PET-OMat-S (machine-learned potential) predicts that Sr2TiRuO6 (space group P4/mmm) has a cell volume V (Z = 1) of 123.3 Å³ and a volume per atom of 12.33 Å³.
LDA gives K2SI3Br3 (space group Fmm2) a cell volume V (36 atoms) of 1119 Å³.
LDA predicts that TaNb3As2P2 (space group Pmm2) has a cell volume V of 129.2 Å³, a number of atoms in the cell of 8 and a volume per atom of 16.15 Å³.
PBEsol predicts that MnNi2O4 (space group Fd-3m) (remark: doubtful) has a cell volume V of 515.4 Å³ and a number of atoms in the cell of 56.
r2SCAN gives Sr2Ag2MgO2Se2 (space group I4/mmm) a cell volume V of 332.5 Å³ and a number of atoms in the cell of 18.
r2SCAN+rVV10 gives TeO2 (space group Pma2) a cell volume V of 109.0 Å³ and a number of atoms in the cell of 6.
r2SCAN+U gives LiBeCr4O8 (space group F-43m) a cell volume V (56 atoms) of 521.4 Å³.
PBEsol gives BaN2 (space group C2/c) a cell volume V (Z = 4) of 213.1 Å³.
r2SCAN gives La3InB (space group Pm-3m) a cell volume V (5 atoms) of 152.9 Å³.
PET-OMat-S (machine-learned potential) predicts that NbRh2Co (space group P4/mmm) has a cell volume V (Z = 1) of 55.91 Å³.
r2SCAN gives Sr2MgAsPO8 (space group R3m) a cell volume V (hexagonal axes, Z = 3) of 491.5 Å³.
HSE06 predicts that Sc2AgCu2 (space group I4/mmm) has a cell volume V of 172.9 Å³, a number of formula units Z of 2 and a volume per atom of 17.29 Å³.
r2SCAN gives Mn2Ir9Zn (space group P4/mmm) a cell volume V (12 atoms) of 167.5 Å³.
PBEsol gives NbMoB4 (space group Immm) a cell volume V (12 atoms) of 106.4 Å³ and a volume per atom of 8.866 Å³.
r2SCAN+rVV10 predicts that C12H4I4Se2S4 (space group P-1) has a cell volume V (26 atoms) of 455.8 Å³ and a volume per atom of 17.53 Å³.
MACE-MPA-0 (machine-learned potential) gives TlScO2 (space group Ima2) a cell volume V of 304.7 Å³ and a number of formula units Z of 4.